Computed values

Cu2GaAlSe2S2 in C2, missing Al atom by r2SCAN with HSE06 band edges (remark: further charges may be stable) → N_unpaired (q = 0) 1, N_unpaired (q = -1) 2, N_unpaired (q = -3) 0.00
YInBr4 in C2/m by r2SCAN+rVV10 → average Bader charge of Y 2.08 e, average Bader charge of In 0.75 e, average Bader charge of Br -0.71 e